Calculated properties

BiCo₂F₉ [C2] by GW (G0W0 from r2SCAN) => Z_VBM 0.64, Z_CBM 0.59
Ba₂LaCu₅S₆ [C2/m] by GW (G0W0 from r2SCAN) => Z_VBM 0.71, Z_CBM 0.78
AgCuAl₂S₄ [I4̄2m] by GW (G0W0 from r2SCAN) => Z_VBM 0.73, Z_CBM 0.80
Ag6MgF8 [R-3] by GW (G0W0 from r2SCAN) => Z_VBM 0.74, Z_CBM 0.81
Co₃S₄ [Fd3̄m] by GW (G0W0 from r2SCAN) => Z_VBM 0.66, Z_CBM 0.67
NiPt₃O₆ [Cmmm] by GW (G0W0 from r2SCAN) => Z_VBM 0.72, Z_CBM 0.69